Ti2V in P-3m1 by PET-OMAD-S (machine-learned potential) (remark: without LO-TO splitting) => highest Γ-point phonon frequency 180 cm⁻¹
Fe (110) in contact with tetragonal zirconia-structured ZrO2 (001) by r²SCAN+rVV10 with HSE06 band edges => Ec − EF at the interface 1.24 eV
CGe3Sn2 in Cm by DFT (PBEsol) => lowest q = 0 optical phonon frequency ν_opt (minus sign if imaginary) 54.75 cm⁻¹
La3TiO4Cl5 in Pnma, -2% biaxial strain in the (100) plane by DD-r²SCANH+SOC => theoretical electronic band gap 6.0 eV
double perovskite Ca3O6Os by HSE06 hybrid DFT => theoretical electronic band gap 1.4 eV
Zr2CoPdZn in P21/m by r2SCAN meta-GGA => bare plasma frequency ωpl 2.51 eV, root mean square (RMS) electron velocity on the Fermi surface 2.71 ×10⁵ m/s, λ × ρ0 22.8 ×10⁻¹⁶ Ω m², lowest plasma frequency ωp 1.82 eV, ωp,max 3.29 eV, product of bulk resistivity and mean free path (ρ0λ) along the optimal axis 14.2 ×10⁻¹⁶ Ω m²
AuCs2I in Fm-3m by r²SCANh => heat of formation -1.1 eV per atom
ClCoS in C2/m by r²SCAN+rVV10 => energy above the convex hull 71 meV per atom, atomisation energy per atom 3.84 eV per atom, crystal density 4.00 g/cc
HfTi2As in Cmcm by r2SCAN meta-GGA => compression modulus 139 GPa
Cr2GeTe3 in P-31m by r²SCAN+rVV10 => heat of formation -0.2 eV per atom
film of PrH2 (111) (Fm-3m) on SrY2O4 (001) (Pnma) by r²SCAN+rVV10 => shortest interatomic distance across the interface 2.42 Å, interface dipole Δ 1.08 eV
Lu6Ni2Sn in Immm, (110) surface, no spin by DFT (PBEsol) => electron work function 3.9 eV
W2AlB in P63/mmc by r2SCAN meta-GGA => mean imaginary part of the interband dielectric function from 800 to 2500 nm 18
NiSO3·6H2O in R3 by r²SCAN+U+rVV10 shifted to the HSE06 gap => absorption threshold for vertical transitions at α = 1 μm⁻¹ 5.75 eV, theoretical blueshift of the absorption onset from the bandgap 0.07 eV, absorption threshold for vertical transitions at α = 10 μm⁻¹ 7.20 eV, α_direct at λ = 589 nm 0.00 per μm, ideal solar cell efficiency for a 0.5 μm thick absorber with direct absorption only 0.0 %
La3O3Sb in C2/m, hole trapped by its own lattice distortion by r2SCAN meta-GGA (remark: no self-trapped carrier was found) => E_trap 0.00 eV
CuGe in P63/mmc by r2SCAN meta-GGA => median phonon energy weighted by contribution to the resistivity at 77 K 7.9 meV
Dy3GaS6 in Cmc21, at 300 K by r2SCAN meta-GGA => κ_lat (a axis) 3.6 W/(m·K), lattice contribution to the b-axis thermal conductivity 2.6 W/(m·K), LTC along the c-axis 3.8 W/(m·K)
CuCoTeO6 in Pc by r²SCAN+U and HSE06 (remark: signs depend on the cell's orientation) => piezoelectric strain constant d11 -1.3 pC/N, piezoelectric strain constant d12 1.8 pC/N, piezoelectric strain constant d13 0.0 pC/N, piezoelectric strain constant d15 1.2 pC/N, piezoelectric strain constant d24 1.5 pC/N, piezoelectric strain constant d26 0.2 pC/N
AlB2N3 in P63mc, -1% biaxial strain in the (0001) plane by r2SCAN meta-GGA => lattice parameter along the a axis 2.721 Å, c-axis length 13.62 Å, crystal density 3.446 g/cc, mean nearest-neighbour (NN) spacing 1.594 Å, shortest bond length from B to its first coordination sphere 1.522 Å, distance from B to its farthest first-shell neighbor 1.661 Å
AlNNd2O3 in I4mm by r2SCAN meta-GGA => average QTAIM atomic volume of Nd 15.9 Å^3, average QTAIM atomic volume of Al 3.1 Å^3, average QTAIM atomic volume of O 11.9 Å^3, average QTAIM atomic volume of N 15.7 Å^3
AlGa7P8 in F-43m by HSE06 hybrid DFT => theoretical electronic band gap 2.3 eV
Ca2TiReO6 in P21/m by r²SCAN+U => effective mass of holes in the b direction 2.1 mₑ, effective mass of holes at an angle of 14° to [10−1] 3.4 mₑ, effective mass of holes at an angle of 15° to [101] 4.3 mₑ
AsNOTh2 in P3m1, (0001) biaxial strain, ε = +1% by SCAN+rVV10 => theoretical minimum vertical band gap 1.442 eV
BrCl6Rb2V in C2 by r²SCAN+rVV10 => energy above the convex hull 85 meV per atom, atomisation energy per atom 3.26 eV per atom, crystal density 3.06 g/cc
Y2AuSn2 in C2/m by r2SCAN meta-GGA => worst-axis resistivity scaling figure of merit ρ0 × λ 32.7 ×10⁻¹⁶ Ω m², spin polarization of the current 7 %
NiRh2Te4 in Fd-3m by r2SCAN meta-GGA (remark: metallic, and in good metals electrons carry most of the heat) => bulk-to-shear modulus ratio 2.61, longitudinal elastic wave velocity (vl) 4.25 km s⁻¹, transverse elastic wave velocity vt 2.14 km s⁻¹, mean acoustic wave velocity 2.40 km s⁻¹, TD 252 K, κL,min 0.59 W/(m·K)
Br6CaSn2 in C2/m, atomically thin sheet, 3 layers thick by rVV10 => energy of cleavage 0.2 J/m^2
Y2WO6 in P42/mnm by r2SCAN meta-GGA => bulk-to-shear modulus ratio 2.42, longitudinal elastic wave velocity (vl) 6.61 km s⁻¹, transverse elastic wave velocity vt 3.41 km s⁻¹, mean acoustic wave velocity 3.82 km s⁻¹, TD 477 K, κL,min 1.3 W/(m·K)
AgGaMgSe3 in Cm, vacancy on the Mg sublattice (V(Mg)), growth conditions giving the lowest defect formation energy by r²SCAN+rVV10 with HSE06 band edges (remark: further charges may be stable) => charge-state -1 formation energy (EF at the VB maximum) 1.37 eV, charge-state -2 formation energy (EF at the VB maximum) 2.00 eV
Ba2MnO6Te in Fm-3m, at a temperature of 300 K by r²SCAN+U => median mean free path Λ of thermal energy carriers 26 nm, median vg of heat-carrying phonons 2.7 km s⁻¹, median phonon lifetime (heat-carrying modes) 8.6 ps
Eu2Cu2SiGe in P-6m2, on the lattice of Ca2Cu2SiGe by HSE06 hybrid DFT (remark: doubtful: it relaxed to a cell whose proportions differ from the given one's by over 8%) => lowest q = 0 optical phonon frequency ν_opt (minus sign if imaginary) 77.10 cm⁻¹
NaI (100) (Fm-3m)/BaZrO3 (100) (Pm-3m) heterostructure by r²SCAN+rVV10 with HSE06 band edges => Ev(NaI) - Ev(BaZrO3) 1.34 eV, Ec(NaI) - Ec(BaZrO3) 1.13 eV